Crystal	Space group	Method	Result
Au4 Ni1	#87	PBEsol	unit cell volume (Z = 2) 159.8 Å³
Cl1 F3 Pt2 Te2	#1	rVV10	unit cell volume 165.4 Å³; number of atoms in the cell 8; volume per atom 20.67 Å³
4H-zinc monosulfide	#186	Stillinger-Weber (force field)	unit cell volume 158.0 Å³; number of formula units Z 4; volume per atom 19.75 Å³
diamond cubic Si	Fd-3m	LDA	unit cell volume 159.6 Å³; number of atoms in the cell 8; volume per atom 19.94 Å³